Task: estimate the GGA-PBEsol result for trigonal CoNiAl [P3m1].
Answer: volume of the conventional unit cell 34.21 Å³ and number of atoms in the cell 3

Task: estimate the HSE12s result for Mg2Hf4CN [P-3m1].
Answer: volume of the conventional unit cell 142.4 Å³ and number of atoms in the cell 8

Q: What does GGA-PBEsol give for tetragonal Y2PCl3 [P4/mmm]?
A: The volume of the conventional unit cell is 156.6 Å³ and the number of atoms in the cell is 6.

Q: What does r²SCAN give for cubic Li4Co3H12 [Im-3m]?
A: The volume of the conventional unit cell (Z = 2) is 255.0 Å³.

Q: What does GGA-PBEsol give for half-Heusler HfIrAs [F-43m]?
A: The volume of the conventional unit cell (12 atoms) is 224.9 Å³.

Q: What does r2SCAN+rVV10 give for monoclinic C5H9N3O [P2_1/c]?
A: The volume of the conventional unit cell is 571.0 Å³ and the number of formula units Z is 4.

Q: What does r2SCAN+rVV10 give for monoclinic RbCoGe2O6 [C2/c]?
A: The volume of the conventional unit cell (Z = 4) is 512.4 Å³.

Task: estimate the r2SCAN+rVV10 result for monoclinic Sr3Ag2As4 [C2/m].
Answer: volume of the conventional unit cell (18 atoms) 450.2 Å³